According to r²SCAN, Sr2Mg6Ge3 (P-62m) has a volume-normalized absorption cross section of a small nanosphere in water (400–700 nm) of 12 μm²/μm³ and a volume-normalized absorption cross section of a small nanosphere in water (700–1350 nm) of 4.4 μm²/μm³.
At the r²SCAN level, L12 LuPt3 (Pm-3m) shows a DOS at the Fermi level of 0.74 per eV per atom.
According to r²SCAN, BaIrSi2 (R-3m) has an avg. Bader charge (Ba) of 1.18 e, an avg. Bader charge (Ir) of -1.95 e and an avg. Bader charge (Si) of 0.39 e.
At the r2SCAN+rVV10 level, PtS5Ta2 (Cmcm) shows a platinum 5d density of states at the Fermi energy per eV per platinum atom of 0.13, a tantalum 5d density of states at the Fermi energy per eV per tantalum atom of 0.21 and a sulfur 3p density of states at the Fermi energy per eV per sulfur atom of 0.044.
At the r2SCAN with HSE06 band edges level, a Pr-on-Y substitution in orthorhombic yttrium tungstate (Pbcn) (at the chemical potential limit most favorable to the defect) shows a charge-state 0 formation energy (EF at the VB maximum) of 0.56 eV.
According to r2SCAN+rVV10, HgKPuSe3 (Cmcm) has a closest Hg–Se contact distance of 2.59 angstrom, a closest Pu–Se contact distance of 2.95 angstrom and a closest K–Se contact distance of 3.30 angstrom.
According to r²SCAN, Zr3Bi (I-4) has a magnetic moment of 0.00 Bohr magnetons per atom.
At the r²SCAN level, diamond cubic silicon (Fd-3m) shows a slope of the CB edge energy vs. temperature at T = 300 K in a fixed cell of -0.08 meV/K, a fixed-lattice zero-point renormalisation of the conduction band edge of -25 meV and a conduction band edge shift at 300 K (fixed lattice) of -39 meV.
At the HSEsol level, K2Se6Sn2Zn (P4/ncc) shows a computed energy band gap of 2.54 eV. In experiments on K2Se6Sn2Zn (tetragonal), the band gap is 1.71 eV.
At the HSE06 level, Al3Ga2P2Sb3 (R3m) (at a pressure of 3 GPa) shows a minimum optical phonon frequency ω_min at the Γ point (imaginary modes negative) of 37.81 cm-1.
According to r2SCAN+rVV10, C26H34N8NiO6S2 (P-1) has a principal component of the electric field gradient at the nickel site of -5.48 ×10²¹ V/m², a Ni-site field-gradient asymmetry parameter of 0.15, a magnitude of CQ(Ni) of 21.4 MHz, a highest nuclear quadrupole resonance frequency of nickel of 10.8 MHz, a principal component of the electric field gradient at the sulfur site of 21.3 ×10²¹ V/m² and a S-site field-gradient asymmetry parameter of 0.05.
According to r2SCAN+rVV10, an I4/mmm VNi3(112)/Pnma nickel monosilicide (011) stack has a W_sep of 4.07 J m⁻², a d_min (film–substrate) of 2.10 angstrom and a contact potential difference of 0.318 eV.
According to r²SCAN, CoB (I41/amd) has a density of electronic states g(E) within roughly 0.2 eV on either side of the Fermi level of 0.628 states/eV per atom and an energy relative to the Cmcm phase of 22.29 meV/atom.
According to r2SCAN+U, CrO4Pd (C2/c) has a theoretical density of 4.19 g/cc and a signed distance to the hull of all other phases (positive above) of 71 meV/atom.
At the r²SCAN level, NaSmS2 (R-3m) (remark: without LO-TO splitting) shows a highest optical phonon frequency at Γ of 270 cm-1.
According to r2SCAN+rVV10, CrKMgTe3 (P21/m) has a formation energy relative to the convex hull of 46 meV/atom, an atomisation energy per atom of 3.17 eV per atom, a theoretical density of 4.51 g/cc and a heat of formation with spin-orbit effects included of -0.830 eV per atom.
At the r2SCAN + SOC level, RbCuBr6 (P-1) shows a spin-splitting energy ΔE (VB) of 0.00 meV, a valence-band spin-splitting constant of 0.00 eV Å, a SOC-induced conduction-band spin splitting of 0.00 meV and a spin-splitting coefficient α for conduction electrons of 0.00 eV Å.
According to r2SCAN+rVV10, Pm-3m CoGa(110) on F-43m GaP(110) has a d_min (film–substrate) of 2.17 angstrom and an interfacial dipole shift of 0.38 eV.
According to r²SCAN, Ir2MgPa2 (P4/mbm) has a volume-normalized absorption cross section of a small nanosphere in water (400–700 nm) of 12 μm²/μm³ and a volume-normalized absorption cross section of a small nanosphere in water (700–1350 nm) of 4.4 μm²/μm³.
According to r²SCAN, Sc4As2BiSb (R-3m) (2 + 2 superlattice) has a theoretical density of 5.882 g/cc, an average nearest-neighbor distance of 2.810 angstrom, a unit-cell parameter a of 4.009 angstrom, a lattice parameter c of 80.36 angstrom, an average distance from Sb to its 6 nearest neighbors of 2.923 angstrom and an average distance from Bi to its 6 nearest neighbors of 2.985 angstrom.
According to r2SCAN+rVV10 with HSE06 band edges, P4132 Mo3Al2C(110) on P-4m2 AlInP2(100) [zincblende (110)] (remark: this method failed a lab check: a barrier's change between two metals on one substrate) has a Schottky barrier height for electrons of 1.10 eV and a Schottky barrier height for holes of 1.09 eV.
According to r2SCAN+rVV10, Ba2Mn2OSb2 (P63/mmc) (calculated at 600 K) has a phonon thermal conductivity (κph) of 2.0 W/(m·K), a lattice thermal conductivity without isotope scattering of 2.1 W/(m·K), a lattice thermal conductivity of a polycrystal with 100 nm grains of 1.6 W/(m·K), a thermal diffusivity due to phonons of 1.4 mm²/s, a volumetric heat capacity at constant volume of 1.50 MJ/(m³ K) and an anharmonic phonon linewidth as a percentage of phonon frequency (weighted by heat capacity) of 2.8.
According to r²SCAN, a neutral Pd vacancy in Ge2HoPd2 (I4/mmm) (Pd-rich) has an unrelaxed defect formation energy of 1.49 eV and a change in net magnetisation with 4f moments omitted of 0.0 μB.
At the r²SCAN level, Mo2Ni3Pd3W (Pmmn) shows a volume per atom of 13.5 Å³/atom.
At the r²SCAN level, a neutral Ni vacancy in NiPtSi2 (P21/m) (Ni-rich) shows an unrelaxed defect formation energy of 1.86 eV and a change in net magnetisation of 0.0 μB.
At the r2SCAN and r2SCAN+rVV10 level, LuPS4 (lutetium thiophosphate) (P21/c) shows a static dielectric constant of 7.9.
At the BLYP level, half-Heusler CdLiP (F-43m) shows a volume per atom of 20.3 Å³/atom.
At the r2SCAN+rVV10 level, Te4TiZn2 (P2) (remark: the magnetic order is undecided) shows a magnetic moment of 0.01 Bohr magnetons per atom.
According to HSE06 with r2SCAN's spin-orbit shift, a hafnium nitride iodide/WTeS van der Waals heterostructure has a computed energy gap of the bottom layer of 1.649 eV and a computed energy gap of the top layer of 1.367 eV.
At the r2SCAN+rVV10 shifted to the HSE06 gap level, AuBaSe3Y (Cmcm) shows a computed blueshift of the absorption onset from the bandgap of 0.32 eV, an optical absorption edge at 10 μm⁻¹ (direct transitions only) of 3.11 eV, an α_direct at λ = 589 nm of 0.00 per μm and an ideal solar cell efficiency η (thickness L = 0.5 μm, direct absorption) of 14.0 %.
According to r2SCAN+rVV10, C7H6AgNO2 (Pna21) has a ΔEf of -0.24 eV per atom.
At the r²SCAN level, Cs2NaZnF6 (Fm-3m) (at 8 GPa) shows a minimum optical phonon frequency ω_min at the Γ point (imaginary modes negative) of 91.60 cm-1.